crystal, symmetry, method, conventional cell volume [Å³], number of atoms in the cell
Ti₃Rh₂Pd, No. 123, r2SCAN+rVV10, 89.15, 6
LaAuZn₂Ge, No. 42, PET-MAD-S 1.6 (machine-learned potential), 400.8, 20